Simulation summary

formula & space group & functional & remark & total spin moment [μB per formula unit] \\
\hline
CaCoNi$_{2}$ & R$\bar{3}$m & DFT (r2SCAN) & - & 2.61 \\
Mg$_{27}$TeSe$_{26}$ & Fm$\bar{3}$m & r2SCANh & - & 0.00 \\
Fe$_{2}$Ni$_{4}$LiZnAl$_{4}$ & Pm & DFT-PBEsol & another spin order may be lower & 1.27 \\
EuAg$_{23}$MgAl$_{7}$F$_{48}$ & P1 & DFT (r2SCAN) & the magnetic order is undecided & 6.57 \\
Sr$_{9}$Lu$_{3}$ScGa$_{2}$O$_{18}$ & P$\bar{3}$c1 & DFT (r2SCAN) & - & 0.00 \\
elpasolite K$_{2}$NaCoF$_{6}$ & - & DFT (r2SCAN) & - & 0.00 \\
Pd$_{4}$B & Pm$\bar{3}$m & DFT (r2SCAN) & - & 0.00 \\
K$_{2}$Th$_{2}$O$_{5}$ & C2/m & DFT-PBEsol & - & 0.00 \\